## Cd₂HgS₃ [Cmc2₁, #36], free holes
HSE06 + SOC results
Seebeck coefficient at 600 K and a carrier concentration of 1e+18 cm⁻³: 663 μV K⁻¹
Seebeck coefficient at 600 K and a carrier concentration of 1e+19 cm⁻³: 466 μV K⁻¹
Seebeck coefficient at 600 K and a carrier concentration of 1e+20 cm⁻³: 273 μV K⁻¹
Seebeck coefficient at 600 K and a carrier concentration of 1e+21 cm⁻³: 110 μV K⁻¹

## AlBBaF₂O₃ [P6̄2c, #190], free holes
HSE06 + SOC results
remark: The holes are so heavy that they may hop rather than move in bands, which the calculation assumes
Seebeck coefficient at 600 K and a carrier concentration of 1e+18 cm⁻³: 850 μV K⁻¹
Seebeck coefficient at 600 K and a carrier concentration of 1e+19 cm⁻³: 652 μV K⁻¹
Seebeck coefficient at 600 K and a carrier concentration of 1e+20 cm⁻³: 453 μV K⁻¹
Seebeck coefficient at 600 K and a carrier concentration of 1e+21 cm⁻³: 254 μV K⁻¹

## InPd₂SbZr₂ [I4̄2d, #122], free holes
r2SCAN + SOC results
remark: The undoped crystal's own electrons and holes change the coefficient by 10 μV/K or more up to 10¹⁹ per cm³ at 600 K and up to 10²⁰ at 900 K, and the second set's often at heavier doping and lower temperature too. Those values, of which some even have their sign reversed, hang on the gap, and on giving electrons and holes the same relaxation time. HSE06 gives these bands a gap of 0.63 eV
Seebeck coefficient at 600 K and a carrier concentration of 1e+18 cm⁻³: 41 μV K⁻¹
Seebeck coefficient at 600 K and a carrier concentration of 1e+19 cm⁻³: 478 μV K⁻¹
Seebeck coefficient at 600 K and a carrier concentration of 1e+20 cm⁻³: 318 μV K⁻¹
Seebeck coefficient at 600 K and a carrier concentration of 1e+21 cm⁻³: 143 μV K⁻¹

## HfO₃Sr [Cmcm, #63], n-type carriers
HSE06 + SOC results
Seebeck coefficient at 600 K and a carrier concentration of 1e+18 cm⁻³: -549 μV K⁻¹
Seebeck coefficient at 600 K and a carrier concentration of 1e+19 cm⁻³: -352 μV K⁻¹
Seebeck coefficient at 600 K and a carrier concentration of 1e+20 cm⁻³: -175 μV K⁻¹
Seebeck coefficient at 600 K and a carrier concentration of 1e+21 cm⁻³: -79 μV K⁻¹